DFT results

According to DFT (PBEsol), rhombohedral InGa2B2Sb5 (No. 160) (remark: without LO-TO splitting) has a highest zone-center phonon frequency of 537 cm-1.

At the r2SCAN meta-GGA level, gurimite (barium orthovanadate) shows an energy above hull of 0.0 meV/atom, a cohesive energy of 6.08 eV/atom and a density of 5.16 g/cm³. Experiment gives it a density of 5.2 g/cm³ (Sr3(PO4)2 type, single crystal, X-ray density, X-ray diffraction).

According to r2SCAN meta-GGA, rhombohedral Zr2BSe (No. 166) has an electrons per atom (filled shells, Zr 4d) of 2.9, a band centre from the Fermi level (filled shells, Zr 4d) of -2.83 eV, an electrons per atom (filled shells, B 2p) of 2.6, a band centre from the Fermi level (filled shells, B 2p) of -2.02 eV, an electrons per atom (filled shells, Se 4p) of 4.6 and a band centre from the Fermi level (filled shells, Se 4p) of -4.55 eV.

According to B1WC, triclinic C10H10Au2Cl2N2O2 (No. 2) has a computed band gap of 3.28 eV.

According to r2SCAN meta-GGA, orthorhombic magnesium silicon nitride (No. 33) has a thermal pressure at 300 K (a) of 2.0 MPa/K, a thermal pressure at 300 K (b) of 2.7 MPa/K and a thermal pressure at 300 K (c) of 1.9 MPa/K.

At the r2SCAN+rVV10 level, orthorhombic MoP2O8 (No. 18) shows a field gradient Vzz (Mo) of -8.17 ×10²¹ V/m², a field gradient's asymmetry (Mo) of 0.23, a quadrupole coupling size (Mo) of 4.35 MHz, a highest NQR line (Mo) of 1.29 MHz, a field gradient Vzz (P) of -6.11 ×10²¹ V/m² and a field gradient's asymmetry (P) of 0.51.

According to r2SCAN meta-GGA, α-TiCr2 has a formation energy of 0.08 eV/atom.

At the r2SCAN+rVV10 level, the (001) surface plane of monoclinic B2S2O9 (No. 5) (terminated by O over SO, from the bulk band edges) shows a surface ionization energy of 9.87 eV.

At the r2SCAN meta-GGA level, Nb2GaC (R3m) (remark: doubtful: two programs disagree under PBEsol) shows a lattice constant c of 20.57 Å.

At the r2SCAN meta-GGA level, tetragonal trilithium niobate (No. 139) shows an energy above hull of 62 meV/atom, a cohesive energy of 5.38 eV/atom and a density of 4.14 g/cm³.

According to r2SCAN meta-GGA, monoclinic RuZn2Ga (No. 11) has an electrons per atom (filled shells, Ru 4d) of 7.8, a band centre from the Fermi level (filled shells, Ru 4d) of -2.27 eV, an electrons per atom (filled shells, Zn 3d) of 10, a band centre from the Fermi level (filled shells, Zn 3d) of -7.77 eV, an electrons per atom (filled shells, Ga 4s) of 1.2 and a band centre from the Fermi level (filled shells, Ga 4s) of -7.40 eV.

According to r2SCAN meta-GGA, tetragonal K2CaBr4 (No. 139) (lattice parameters set to Rb2CaBr4 values) has a mean electron effective mass of 0.41 m_e.

At the r2SCAN meta-GGA level, a dilute Cu impurity in γ-molybdenum monocarbide shows a heat of solution of Cu of 3.84 eV, a heat of solution of Cu at saturation of 3.84 eV, a change of volume by one atom of Cu of -0.9 Å³ and an excess of the heat at saturation over that from the element of 0.00 eV.

At the r2SCAN meta-GGA level, tetragonal LaRh2As2 (No. 129) shows a plasma frequency of 3.17 eV, a rms Fermi velocity of 3.64 ×10⁵ m/s, a resistivity times mean free path of 19.3 ×10⁻¹⁶ Ω m², a lowest plasma frequency of 1.84 eV, a highest plasma frequency of 3.66 eV and a resistivity times mean free path along best axis of 14.8 ×10⁻¹⁶ Ω m².

At the DFT (PBEsol) level, rhombohedral SrNi2Ge (No. 166) (remark: without LO-TO splitting) shows a highest zone-center phonon frequency of 271 cm-1.

According to PET-OMat-S (machine-learned potential), trigonal GaAl2N3 (No. 164) (4 GPa) has a volume of 8.7 Å³/atom.